Simulation summary

crystal; symmetry; system; method; result; lab value
farringtonite Mg3O8P2; P2_1/c; (001)-oriented surface, outermost layer a half-occupied layer of Mg, subsurface O; r²SCAN; "height of occupied surface states above the valence-band maximum (VBM) 0.87 eV; offset of the empty surface band minimum below the bulk CBM 0.83 eV; average surface stress (fxx + fyy)/2 (positive in tension) -1.1 N/m"; -
AuMn4N2Zn; Amm2; -; r²SCAN; "C44 76.1 GPa; C55 72.2 GPa; C66 63.3 GPa"; -
Ba4BiPBr2; P2/m; -; HSE06; calculated band gap 1.22 eV; -
ScOsB2; Pnma; -; isotropic Eliashberg theory in r²SCAN; isotropic Migdal–Eliashberg critical temperature 2.9 K; superconducting temperature 1.34 K (B2LuRu type)